{"formula": "As2MnMo", "sg": "Pmn21", "case": "spins up-up-down-down", "xc": "DFT (r2SCAN)", "density of states within about 0.4 eV of the Fermi level [states/eV per atom]": 0.609, "largest spin moment on one atom [μB]": 3.406}
{"formula": "Ag2BiF8", "sg": "C2/m", "xc": "OFR2", "density of states within about 0.4 eV of the Fermi level [states/eV per atom]": 0.371}